Computed values

Zr2NiP (P21/m) by MACE-MPA-0 (machine-learned potential) -> conventional cell volume 133.0 Å³, number of formula units Z 2, volume per atom 16.62 Å³
Ga4InAs5 (R3m) by PET-OMAD-S (machine-learned potential) -> unit cell volume (hexagonal axes) 714.6 Å³, number of formula units Z 3